Computed values

| compound | symmetry | theory | remark | result |
|---|---|---|---|---|
| β-quartz SiO2 | - | PBEsol | - | unit-cell volume (Z = 3) 124.5 Å³; volume per atom 13.83 Å³ |
| triclinic Nd3Gd(BO3)4 | #1 | r²SCAN | - | unit-cell volume 238.0 Å³; number of formula units Z 1 |
| monoclinic Sr2Ca2Mg2P2BiSb | #8 | HSE06 | - | unit-cell volume (Z = 2) 579.8 Å³ |
| BeO | Fm-3m | r²SCAN | - | unit-cell volume 47.61 Å³; number of formula units Z 4 |
| orthorhombic SrCa3Ge2O8 | #38 | MACE-MPA-0 (machine-learned potential) | - | unit-cell volume 349.2 Å³; number of formula units Z 2; volume per atom 12.47 Å³ |
| rhombohedral ordered GeTe0.25Se0.75 | #160 | LDA | - | unit-cell volume (hexagonal axes, 24 atoms) 541.3 Å³ |
| orthorhombic CaAuInGa | #36 | r²SCAN | - | unit-cell volume (16 atoms) 346.5 Å³ |
| orthorhombic NiBe3 | #51 | r²SCAN | - | unit-cell volume (16 atoms) 133.4 Å³ |
| pyrochlore Pb2Ho2O7 | - | r²SCAN | - | unit-cell volume (88 atoms) 1201 Å³ |
| tetragonal AgInCr2O8 | #82 | PBE | doubtful | unit-cell volume (Z = 2) 286.2 Å³; volume per atom 11.93 Å³ |
| AgAl7 | Cmmm | PBEsol | - | unit-cell volume 260.5 Å³; number of atoms in the cell 16; volume per atom 16.28 Å³ |
| tetragonal Sc3AgAu2 | #123 | r²SCAN | - | unit-cell volume 117.2 Å³; number of formula units Z 1 |
| rhombohedral HgSi2O4 | #166 | HSE06 | - | unit-cell volume (hexagonal axes, 42 atoms) 956.3 Å³; volume per atom 22.77 Å³ |
| rhombohedral Sn2SeTe | #166 | PBEsol | - | unit-cell volume (hexagonal axes) 341.0 Å³; number of formula units Z 3 |
| triclinic Y3Fe2Ru4 | #2 | r²SCAN | - | unit-cell volume 313.0 Å³; number of formula units Z 2 |
| cubic ZrPtCoAl | #216 | HSE06 | not the ground state | unit-cell volume (16 atoms) 251.2 Å³ |
| monoclinic GeC2Si3N8 | #6 | LDA | - | unit-cell volume 126.2 Å³; number of formula units Z 1 |
| tetragonal PbBiO2F | #129 | r²SCAN+rVV10 | - | unit-cell volume (Z = 2) 169.4 Å³ |
| tetragonal Bi3O4I | #123 | HSE06 | - | unit-cell volume (8 atoms) 153.2 Å³ |
| cubic Mn3O4 | #216 | CHGNet 0.3.0 (machine-learned potential) | - | unit-cell volume (56 atoms) 660.2 Å³; volume per atom 11.79 Å³ |
| orthorhombic HfNbTi2C4 | #65 | optB88-vdW | - | unit-cell volume 177.9 Å³; number of formula units Z 2 |
| Y3AlC | Pm-3m | r²SCAN | - | unit-cell volume (Z = 1) 116.8 Å³ |
| Y2MgGeO6 | P21/c | r²SCAN | - | unit-cell volume (20 atoms) 218.8 Å³; volume per atom 10.94 Å³ |
| monoclinic HfNb3N4 | #12 | PBE | - | unit-cell volume 350.2 Å³; number of atoms in the cell 32 |
| zhangpeishanite (BaFCl) | - | PET-OMAD-S (machine-learned potential) | - | unit-cell volume (Z = 2) 136.1 Å³; volume per atom 22.69 Å³ |
| orthorhombic WIn2SbO8 | #65 | HSE06 | - | unit-cell volume 294.7 Å³; number of atoms in the cell 24 |
| trigonal ordered SnBr0.5I1.5 | #156 | PBE+D3(BJ) | - | unit-cell volume 232.2 Å³; number of atoms in the cell 6; volume per atom 38.69 Å³ |
| tetragonal ordered HgTe0.5Se0.25S0.25 | #82 | r²SCAN+rVV10 | - | unit-cell volume (16 atoms) 492.8 Å³ |
| triclinic Na4ZrSnSe6 | #1 | PBEsol | - | unit-cell volume (Z = 1) 293.4 Å³ |
| SrTiAs2O8 | C2/c | r²SCAN | - | unit-cell volume (48 atoms) 673.0 Å³ |
| rhombohedral Fe2Co4AlSi | #166 | r²SCAN | - | unit-cell volume (hexagonal axes, 24 atoms) 267.4 Å³; volume per atom 11.14 Å³ |
| hexagonal ordered Mo0.5W0.5N | #187 | r²SCAN | - | unit-cell volume (4 atoms) 40.84 Å³ |